In the lab, NbNiP2 (Pnma) shows a density of 6.25 g/cm³ (orthorhombic, directly measured density). According to DFT-r2SCAN, NbNiP2 [Pnma] has a distance to the convex hull of 11 meV atom⁻¹, a cohesive energy of the solid of 5.27 eV per atom, a density of states at the Fermi level of 0.31 per eV per atom, a γ_band of 2.96 mJ/(mol K²) and a density of 6.46 g/cm^3. According to DFT-r2SCAN, TaV₄W [F4̄3m, no. 216] has a distance to the convex hull of 0.0 meV atom⁻¹, a cohesive energy of the solid of 5.90 eV per atom, a density of states at the Fermi level of 0.24 per eV per atom, a γ_band of 3.36 mJ/(mol K²), a density of 10.87 g/cm^3 and a SOC-corrected formation energy of -0.126 eV per atom. At the DFT-r2SCAN level, LaPt₂In₂ [P2₁/m, no. 11] shows a distance to the convex hull of 0.0 meV atom⁻¹, a cohesive energy of the solid of 4.95 eV per atom, a density of states at the Fermi level of 0.38 per eV per atom, a γ_band of 4.45 mJ/(mol K²), a density of 11.68 g/cm^3 and a SOC-corrected formation energy of -0.911 eV per atom. At the DFT-r2SCAN level, Fe₃Co₂Pt₄ [C2/m, no. 12] shows a distance to the convex hull of 40 meV atom⁻¹, a cohesive energy of the solid of 5.39 eV per atom, a density of states at the Fermi level of 0.47 per eV per atom, a γ_band of 10.08 mJ/(mol K²), a density of 14.57 g/cm^3 and a SOC-corrected formation energy of -0.244 eV per atom. At the DFT-r2SCAN level, Y₄PSeS₂ [P2/m, no. 10] shows a distance to the convex hull of 11 meV atom⁻¹, a cohesive energy of the solid of 5.69 eV per atom, a density of states at the Fermi level of 0.36 per eV per atom, a γ_band of 6.88 mJ/(mol K²) and a density of 4.93 g/cm^3. According to DFT-r2SCAN, LaMg₂AuGa [I4mm, no. 107] has a distance to the convex hull of 35 meV atom⁻¹, a cohesive energy of the solid of 3.33 eV per atom, a density of states at the Fermi level of 0.61 per eV per atom, a γ_band of 7.15 mJ/(mol K²), a density of 6.55 g/cm^3 and a SOC-corrected formation energy of -0.617 eV per atom. According to DFT-r2SCAN, Ba5In2As [I4/mcm] has a distance to the convex hull of 70 meV atom⁻¹, a cohesive energy of the solid of 2.90 eV per atom, a density of states at the Fermi level of 0.59 per eV per atom, a γ_band of 11.20 mJ/(mol K²) and a density of 4.99 g/cm^3. According to DFT-r2SCAN, Ca3Al4Si2 [P-62m] has a distance to the convex hull of 22 meV atom⁻¹, a cohesive energy of the solid of 3.72 eV per atom, a density of states at the Fermi level of 0.40 per eV per atom, a γ_band of 8.37 mJ/(mol K²) and a density of 2.51 g/cm^3. At the r2SCAN+U level, K₂FeIrO₆ [Fm3̄m, no. 225] shows a distance to the convex hull of 40 meV atom⁻¹, a density of states at the Fermi level of 0.42 per eV per atom, a γ_band of 9.9 mJ/(mol K²), a density of 5.84 g/cm^3 and a SOC-corrected formation energy of -1.362 eV per atom. According to DFT-r2SCAN, Sc₃AuN [R3̄c, no. 167] has a distance to the convex hull of 0.0 meV atom⁻¹, a cohesive energy of the solid of 5.39 eV per atom, a density of states at the Fermi level of 0.75 per eV per atom, a γ_band of 8.85 mJ/(mol K²), a density of 6.82 g/cm^3 and a SOC-corrected formation energy of -1.356 eV per atom. According to DFT-r2SCAN, Cu₁₈Ga [R3̄, no. 148] has a distance to the convex hull of 2 meV atom⁻¹, a cohesive energy of the solid of 3.86 eV per atom, a density of states at the Fermi level of 0.29 per eV per atom, a γ_band of 13.1 mJ/(mol K²) and a density of 9.15 g/cm^3. At the DFT-r2SCAN level, Sc₂HfZn [P4/mmm, no. 123] shows a distance to the convex hull of 52 meV atom⁻¹, a cohesive energy of the solid of 4.14 eV per atom, a density of states at the Fermi level of 0.87 per eV per atom, a γ_band of 8.20 mJ/(mol K²), a density of 6.62 g/cm^3 and a SOC-corrected formation energy of -0.173 eV per atom. At the DFT-r2SCAN level, YZrCu4 [Pmmm] shows a distance to the convex hull of 66 meV atom⁻¹, a cohesive energy of the solid of 4.38 eV per atom, a density of states at the Fermi level of 0.65 per eV per atom, a γ_band of 9.12 mJ/(mol K²) and a density of 7.27 g/cm^3. According to DFT-r2SCAN, Ba₃Sr₂InAl₅ [P6̄m2, no. 187] has a distance to the convex hull of 8 meV atom⁻¹, a cohesive energy of the solid of 3.08 eV per atom, a density of states at the Fermi level of 0.52 per eV per atom, a γ_band of 13.5 mJ/(mol K²) and a density of 4.01 g/cm^3. At the DFT-r2SCAN level, Ba₅Rh₂Zn₅ [C2/m, no. 12] shows a distance to the convex hull of 60 meV atom⁻¹, a cohesive energy of the solid of 2.63 eV per atom, a density of states at the Fermi level of 0.58 per eV per atom, a γ_band of 16.3 mJ/(mol K²) and a density of 5.46 g/cm^3. According to DFT-r2SCAN, InGa₈Al₂ [C2/m, no. 12] has a distance to the convex hull of 109 meV atom⁻¹, a cohesive energy of the solid of 2.83 eV per atom, a density of states at the Fermi level of 0.33 per eV per atom, a γ_band of 8.7 mJ/(mol K²) and a density of 5.58 g/cm^3. According to DFT-r2SCAN, Li₂MnInS₄ [P2/m, no. 10] has a distance to the convex hull of 55 meV atom⁻¹, a cohesive energy of the solid of 3.67 eV per atom, a density of states at the Fermi level of 0.22 per eV per atom, a γ_band of 4.24 mJ/(mol K²) and a density of 3.68 g/cm^3. According to DFT-r2SCAN, Ag₂Zn [C2/c, no. 15] has a distance to the convex hull of 21 meV atom⁻¹, a cohesive energy of the solid of 2.42 eV per atom, a density of states at the Fermi level of 0.25 per eV per atom, a γ_band of 1.74 mJ/(mol K²) and a density of 9.61 g/cm^3. According to DFT-r2SCAN, BaPtAu₃ [P6₃/mmc, no. 194] has a distance to the convex hull of 60 meV atom⁻¹, a cohesive energy of the solid of 4.13 eV per atom, a density of states at the Fermi level of 0.31 per eV per atom, a γ_band of 3.65 mJ/(mol K²), a density of 13.21 g/cm^3 and a SOC-corrected formation energy of -0.515 eV per atom. According to DFT-r2SCAN, ZrVGe [P4/nmm] has a distance to the convex hull of 0.0 meV atom⁻¹, a cohesive energy of the solid of 5.50 eV per atom, a density of states at the Fermi level of 0.43 per eV per atom, a γ_band of 3.06 mJ/(mol K²) and a density of 7.00 g/cm^3. According to DFT-r2SCAN, Ti4GeC2Sb [P-6m2] has a distance to the convex hull of 44 meV atom⁻¹, a cohesive energy of the solid of 5.86 eV per atom, a density of states at the Fermi level of 0.50 per eV per atom, a γ_band of 9.44 mJ/(mol K²), a density of 6.03 g/cm^3 and a SOC-corrected formation energy of -0.811 eV per atom. At the DFT-r2SCAN level, Ni₂GeSe₃ [Cc, no. 9] shows a distance to the convex hull of 137 meV atom⁻¹, a cohesive energy of the solid of 3.67 eV per atom, a density of states at the Fermi level of 0.67 per eV per atom, a γ_band of 9.54 mJ/(mol K²) and a density of 5.82 g/cm^3. At the DFT-r2SCAN level, Sr₂IrPdN [P4/mmm, no. 123] shows a distance to the convex hull of 30 meV atom⁻¹, a cohesive energy of the solid of 4.57 eV per atom, a density of states at the Fermi level of 0.30 per eV per atom, a γ_band of 3.60 mJ/(mol K²), a density of 7.45 g/cm^3 and a SOC-corrected formation energy of -0.633 eV per atom. At the DFT-r2SCAN level, Fe₂Rh₇Pt₂ [P1̄, no. 2] shows a distance to the convex hull of 51 meV atom⁻¹, a cohesive energy of the solid of 5.45 eV per atom, a density of states at the Fermi level of 1.07 per eV per atom, a γ_band of 27.8 mJ/(mol K²), a density of 13.33 g/cm^3 and a SOC-corrected formation energy of -0.101 eV per atom. According to DFT-r2SCAN, TiTa₆Nb₂ [P3̄m1, no. 164] has a distance to the convex hull of 24 meV atom⁻¹, a cohesive energy of the solid of 7.24 eV per atom, a density of states at the Fermi level of 1.26 per eV per atom, a γ_band of 26.73 mJ/(mol K²), a density of 13.59 g/cm^3 and a SOC-corrected formation energy of 0.015 eV per atom. According to r2SCAN+rVV10, FeNbTe₄ [Pmn2₁, no. 31] has a distance to the convex hull of 29 meV atom⁻¹, a cohesive energy of the solid of 3.92 eV per atom, a density of states at the Fermi level of 0.31 per eV per atom, a γ_band of 4.38 mJ/(mol K²), a density of 7.13 g/cm^3 and a SOC-corrected formation energy of -0.300 eV per atom. At the DFT-r2SCAN level, BaPt₆Si₄ [P1, no. 1] shows a distance to the convex hull of 100 meV atom⁻¹, a cohesive energy of the solid of 5.77 eV per atom, a density of states at the Fermi level of 0.33 per eV per atom, a γ_band of 8.6 mJ/(mol K²), a density of 11.53 g/cm^3 and a SOC-corrected formation energy of -0.756 eV per atom. At the DFT-r2SCAN level, Ba₂Pt₆ZnSi [R3̄m, no. 166] shows a distance to the convex hull of 47 meV atom⁻¹, a cohesive energy of the solid of 5.23 eV per atom, a density of states at the Fermi level of 0.20 per eV per atom, a γ_band of 4.7 mJ/(mol K²), a density of 11.92 g/cm^3 and a SOC-corrected formation energy of -0.762 eV per atom. At the DFT-r2SCAN level, Ti4CuGa [Cmmm] shows a distance to the convex hull of 51 meV atom⁻¹, a cohesive energy of the solid of 4.48 eV per atom, a density of states at the Fermi level of 0.83 per eV per atom, a γ_band of 11.70 mJ/(mol K²) and a density of 5.68 g/cm^3. According to DFT-r2SCAN, Sc₄Pt₂Sn [P6₃/mmc, no. 194] has a distance to the convex hull of 83 meV atom⁻¹, a cohesive energy of the solid of 5.37 eV per atom, a density of states at the Fermi level of 0.39 per eV per atom, a γ_band of 6.51 mJ/(mol K²), a density of 8.07 g/cm^3 and a SOC-corrected formation energy of -0.974 eV per atom. According to DFT-r2SCAN, GdOsIrSi₂ [I4̄m2, no. 119] has a distance to the convex hull of 0.0 meV atom⁻¹, a cohesive energy of the solid of 6.70 eV per atom, a density of states at the Fermi level of 0.31 per eV per atom, a γ_band of 3.60 mJ/(mol K²), a density of 11.83 g/cm^3 and a SOC-corrected formation energy of -0.967 eV per atom. At the DFT-r2SCAN level, Sc₃Mg₂Cu₂ [Cmmm, no. 65] shows a distance to the convex hull of 38 meV atom⁻¹, a cohesive energy of the solid of 3.46 eV per atom, a density of states at the Fermi level of 0.89 per eV per atom, a γ_band of 14.70 mJ/(mol K²) and a density of 3.69 g/cm^3.